First-principles data

Within MACE-MPA-0 (machine-learned potential), HgZnS₂ in Pmc2₁ is found to have a conventional cell volume (8 atoms) of 186.6 Å³. Within r²SCAN, CaMo2O6 in C2/m is found to have a conventional cell volume of 277.2 Å³, a number of formula units Z of 2 and a volume per atom of 15.40 Å³. RuIrGaAl in Pmmm was studied in r²SCAN, where its conventional cell volume equals 53.76 Å³ and its number of formula units Z equals 1. Ge₂STe in Cm was studied in rev-vdW-DF2, where its conventional cell volume equals 200.3 Å³, its number of formula units Z equals 2 and its volume per atom equals 25.03 Å³. Y4PtAl in F-43m was studied in r²SCAN, where its conventional cell volume equals 2527 Å³, its number of atoms in the cell equals 96 and its volume per atom equals 26.32 Å³. Within r2SCAN+rVV10, MnHf₅Te₂ in I4/mcm is found to have a conventional cell volume (32 atoms) of 651.8 Å³. Within LDA, VSi in P2₁3 is found to have a conventional cell volume of 101.8 Å³ and a number of atoms in the cell of 8. Within SevenNet-0 (machine-learned potential), CsAuF4 in P4/mmm is found to have a conventional cell volume (Z = 1) of 127.8 Å³ and a volume per atom of 21.30 Å³. Ba₂GeNAs in P2₁/m was studied in PBEsol, where its conventional cell volume (10 atoms) equals 258.9 Å³. Within r2SCAN+rVV10, PbThCl6 in P-31c is found to have a conventional cell volume (16 atoms) of 497.9 Å³. NiCo₂Ru₂Si₁₀ in Cm was studied in PBEsol, where its conventional cell volume (30 atoms) equals 404.6 Å³. Within r²SCAN, half-Heusler PtMgSb is found to have a conventional cell volume (12 atoms) of 249.2 Å³. SiGe in P2₁/m was studied in GFN1-xTB (tight binding), where its conventional cell volume equals 184.9 Å³ and its number of formula units Z equals 4. rhombohedral CsGeBr₃ in R3m was studied in optB86b-vdW, where its conventional cell volume (hexagonal axes, Z = 3) equals 518.0 Å³. PbCuHf in Pnma was studied in PBEsol, where its conventional cell volume equals 227.4 Å³ and its number of atoms in the cell equals 12. O3-ScNaO₂ was studied in PBE0, where its conventional cell volume (hexagonal axes, 12 atoms) equals 140.0 Å³ and its volume per atom equals 11.67 Å³. Within LDA, Li₂CO₃ in C2/m is found to have a conventional cell volume of 196.0 Å³ and a number of formula units Z of 4. Within GFN1-xTB (tight binding), SiSn in Pm-3m is found to have a conventional cell volume (2 atoms) of 34.40 Å³. CoLaSb₂ in P4/nmm was studied in PBEsol, where its conventional cell volume equals 187.6 Å³, its number of formula units Z equals 2 and its volume per atom equals 23.45 Å³. Within r2SCAN+SOC, Al₃Cu in C2/c is found to have a conventional cell volume (Z = 4) of 235.1 Å³. Ti₄Ca₂₃BaO₃₂ in Cmmm was studied in r2SCANh, where its conventional cell volume equals 1697 Å³ and its number of formula units Z equals 2. Within r²SCAN, GaVMn₂ in Fm-3m is found to have a conventional cell volume of 221.6 Å³ and a number of formula units Z of 4. Within r2SCAN+rVV10, Sn₂Ir in Fm-3m is found to have a conventional cell volume of 255.4 Å³, a number of atoms in the cell of 12 and a volume per atom of 21.28 Å³. Within r2SCAN+rVV10, AlNa₂KP₂ in Ibam is found to have a conventional cell volume of 594.2 Å³ and a number of atoms in the cell of 24. RaAcTl2 in Amm2 was studied in r²SCAN, where its conventional cell volume (8 atoms) equals 326.0 Å³. AgMg₃Sc₄ in P4/mmm was studied in r²SCAN, where its conventional cell volume equals 178.6 Å³, its number of formula units Z equals 1 and its volume per atom equals 22.33 Å³. Within r²SCAN, CoTaP in P2₁/m is found to have a conventional cell volume of 225.4 Å³ and a number of formula units Z of 6. Within r²SCAN, Ir6Ge in C2/m is found to have a conventional cell volume of 831.0 Å³ and a number of atoms in the cell of 56. Cd₆Ba₂Ge₃ in P-62m was studied in r²SCAN, where its conventional cell volume (11 atoms) equals 283.2 Å³. Ga₄PBi₂Sb in R3m was studied in HSE06, where its conventional cell volume (hexagonal axes) equals 676.2 Å³, its number of formula units Z equals 3 and its volume per atom equals 28.18 Å³. Within PET-MAD-S 1.6 (machine-learned potential), SnTaS₂ in P6₃/mmc is found to have a conventional cell volume (Z = 2) of 168.9 Å³. CoRuSc₄ in I422 was studied in optB88-vdW, where its conventional cell volume equals 228.0 Å³ and its number of atoms in the cell equals 12.